DFT results

Compound & Symmetry & Theory & Remark & Result & measured \\
\hline
HfSnSi$_2$O$_7$ & C2 & DFT (r2SCAN) & - & formation energy relative to the convex hull 97 meV per atom; cohesive energy per atom 6.40 eV atom⁻¹; ρ 5.55 g/cm³; spin-orbit-corrected formation energy per atom -2.860 eV atom⁻¹ & - \\
Ag₂K₃RbSb₂ & Pm & r²SCAN+rVV10 & - & formation energy relative to the convex hull 3 meV per atom; cohesive energy per atom 2.42 eV atom⁻¹; ρ 4.01 g/cm³; spin-orbit-corrected formation energy per atom -0.474 eV atom⁻¹ & - \\
AgCdRhF$_6$ & P4$_2$nm & DFT (r2SCAN) & - & formation energy relative to the convex hull 34 meV per atom; cohesive energy per atom 3.50 eV atom⁻¹; ρ 5.52 g/cm³ & - \\
Bi3AlO6 & Cmc21 & DFT (r2SCAN) & - & formation energy relative to the convex hull 85 meV per atom; cohesive energy per atom 4.46 eV atom⁻¹; ρ 8.32 g/cm³; spin-orbit-corrected formation energy per atom -1.570 eV atom⁻¹ & - \\
RbNa$_2$SbBr$_6$ & R3 & r²SCAN+rVV10 & - & formation energy relative to the convex hull 45 meV per atom; cohesive energy per atom 2.84 eV atom⁻¹; ρ 3.68 g/cm³; spin-orbit-corrected formation energy per atom -1.359 eV atom⁻¹ & - \\
TlNbH$_2$Cl$_8$ & P$\bar{1}$ & r²SCAN+rVV10 & - & formation energy relative to the convex hull 14 meV per atom; cohesive energy per atom 3.24 eV atom⁻¹; ρ 3.39 g/cm³; spin-orbit-corrected formation energy per atom -1.202 eV atom⁻¹ & - \\
Ca$_2$InRuO$_6$ & P2$_1$/c & DFT (r2SCAN) & - & formation energy relative to the convex hull 0.0 meV per atom; cohesive energy per atom 5.23 eV atom⁻¹; ρ 5.36 g/cm³ & - \\
C$_{18}$H$_{26}$MgN$_8$O$_{10}$S$_2$ & P$\bar{1}$ & r²SCAN+rVV10 & - & formation energy relative to the convex hull 218 meV per atom; cohesive energy per atom 4.65 eV atom⁻¹; ρ 1.58 g/cm³ & - \\
FrBr4 & P21/c & r²SCAN+rVV10 & - & formation energy relative to the convex hull 0.0 meV per atom; ρ 4.82 g/cm³; spin-orbit-corrected formation energy per atom -0.863 eV atom⁻¹ & - \\
C$_{11}$H$_{11}$ClN$_2$Sn & P$\bar{1}$ & r²SCAN+rVV10 & - & formation energy relative to the convex hull 156 meV per atom; cohesive energy per atom 4.91 eV atom⁻¹; ρ 1.95 g/cm³; spin-orbit-corrected formation energy per atom -0.111 eV atom⁻¹ & - \\
Cs2NaEuF6 & Fm-3m & DFT (r2SCAN) & - & formation energy relative to the convex hull 0.0 meV per atom; cohesive energy per atom 4.38 eV atom⁻¹; ρ 4.89 g/cm³ & - \\
RbMgMnCl$_6$ & C2 & r²SCAN+U+rVV10 & - & formation energy relative to the convex hull 48 meV per atom; ρ 2.49 g/cm³ & - \\
FrPuSbO$_6$ & C2/m & DFT (r2SCAN) & - & formation energy relative to the convex hull 20 meV per atom; ρ 7.37 g/cm³; spin-orbit-corrected formation energy per atom -2.202 eV atom⁻¹ & - \\
FrYSiS$_4$ & P2$_1$2$_1$2$_1$ & r²SCAN+rVV10 & - & formation energy relative to the convex hull 0.0 meV per atom; ρ 4.12 g/cm³; spin-orbit-corrected formation energy per atom -1.672 eV atom⁻¹ & - \\
K$_3$Ni$_2$Cl$_7$ & I4/mmm & r²SCAN+U & - & formation energy relative to the convex hull 21 meV per atom; ρ 2.75 g/cm³ & - \\
tin monoxide & Cmce & r²SCAN+rVV10 & - & formation energy relative to the convex hull 191 meV per atom; cohesive energy per atom 4.43 eV atom⁻¹; ρ 6.33 g/cm³; spin-orbit-corrected formation energy per atom -1.262 eV atom⁻¹ & SnO (P4/nmm): cohesive energy 837.1 kJ/mol (enthalpy of atomisation at 298.15 K), density 6.45 g/cm³ (given as specific gravity), formation enthalpy -285.8 kJ/mol (298 K) \\
C$_{18}$H$_{18}$O$_4$ & P$\bar{1}$ & r²SCAN+rVV10 & - & formation energy relative to the convex hull 203 meV per atom; cohesive energy per atom 5.00 eV atom⁻¹; ρ 1.40 g/cm³ & - \\
In3PaF8 & Pm-3m & DFT (r2SCAN) & - & formation energy relative to the convex hull 67 meV per atom; cohesive energy per atom 4.63 eV atom⁻¹; ρ 5.35 g/cm³; spin-orbit-corrected formation energy per atom -2.922 eV atom⁻¹ & - \\
Ag(BF$_4$)$_2$ & C2/m & r²SCAN+rVV10 & - & formation energy relative to the convex hull 27 meV per atom; cohesive energy per atom 4.64 eV atom⁻¹; ρ 3.73 g/cm³ & - \\
Ba$_6$O$_5$Se & C2/m & DFT (r2SCAN) & - & formation energy relative to the convex hull 96 meV per atom; cohesive energy per atom 5.01 eV atom⁻¹; ρ 5.72 g/cm³ & - \\
Pb3O2(OH)Cl & Pmc21 & r²SCAN+rVV10 & - & formation energy relative to the convex hull 0.0 meV per atom; cohesive energy per atom 4.00 eV atom⁻¹; ρ 7.82 g/cm³; spin-orbit-corrected formation energy per atom -1.219 eV atom⁻¹ & - \\
C13H9Cl2N5O2S & P-1 & r²SCAN+rVV10 & - & formation energy relative to the convex hull 370 meV per atom; cohesive energy per atom 4.95 eV atom⁻¹; ρ 1.72 g/cm³ & - \\
sodium thioarsenate & P$\bar{4}$2$_1$c & DFT (r2SCAN) & - & formation energy relative to the convex hull 0.0 meV per atom; cohesive energy per atom 3.17 eV atom⁻¹; ρ 2.56 g/cm³ & - \\
Pr$_2$GeBr$_2$ & P$\bar{3}$m1 & r²SCAN+rVV10 & 4f levels left out & formation energy relative to the convex hull 0.0 meV per atom; ρ 5.33 g/cm³ & - \\
double perovskite Na$_2$LiAlH$_6$ & - & DFT (r2SCAN) & - & formation energy relative to the convex hull 0.0 meV per atom; cohesive energy per atom 2.44 eV atom⁻¹; ρ 1.47 g/cm³ & density 1.405 g/cm³ \\
K2BiMoO4(PO4) & Ibca & DFT (r2SCAN) & - & formation energy relative to the convex hull 0.0 meV per atom; cohesive energy per atom 4.96 eV atom⁻¹; ρ 4.15 g/cm³; spin-orbit-corrected formation energy per atom -2.165 eV atom⁻¹ & - \\
SrZnSb & C2/m & r²SCAN+rVV10 & - & formation energy relative to the convex hull 90 meV per atom; cohesive energy per atom 2.91 eV atom⁻¹; ρ 5.22 g/cm³; spin-orbit-corrected formation energy per atom -0.769 eV atom⁻¹ & - \\
CaCoF5 & Cm & r²SCAN+U & - & formation energy relative to the convex hull 55 meV per atom; ρ 3.46 g/cm³ & - \\
C$_3$H$_4$N$_6$O$_4$ & Pna2$_1$ & r²SCAN+rVV10 & - & formation energy relative to the convex hull 553 meV per atom; cohesive energy per atom 4.39 eV atom⁻¹; ρ 2.00 g/cm³ & - \\
Ca$_3$MgI$_8$ & R$\bar{3}$m & r²SCAN+rVV10 & - & formation energy relative to the convex hull 11 meV per atom; cohesive energy per atom 3.36 eV atom⁻¹; ρ 4.11 g/cm³; spin-orbit-corrected formation energy per atom -1.662 eV atom⁻¹ & - \\
K$_2$Sb$_2$Te$_3$S & P1 & r²SCAN+rVV10 & - & formation energy relative to the convex hull 35 meV per atom; cohesive energy per atom 2.89 eV atom⁻¹; ρ 4.31 g/cm³; spin-orbit-corrected formation energy per atom -0.635 eV atom⁻¹ & - \\
HgIn$_2$PaI$_6$ & R3 & r²SCAN+rVV10 & - & formation energy relative to the convex hull 91 meV per atom; cohesive energy per atom 2.86 eV atom⁻¹; ρ 5.10 g/cm³; spin-orbit-corrected formation energy per atom -0.680 eV atom⁻¹ & - \\